We ran DFT-r2SCAN on orthorhombic PtRh5Mn6 in Immm and found that its total DOS at the Fermi energy calculated with SOC is 0.53 per eV per atom and its cohesive energy Ec including the spin-orbit interaction is 4.70 eV atom⁻¹. When cubic CuNiScY in F-43m is calculated with DFT-r2SCAN, the ratio of absorption cross-section to particle volume for a small sphere suspended in water at wavelengths of 400 to 700 nm is 26 μm²/μm³ and the ratio of absorption cross-section to particle volume for a small sphere suspended in water at wavelengths of 700 to 1350 nm is 10 μm²/μm³.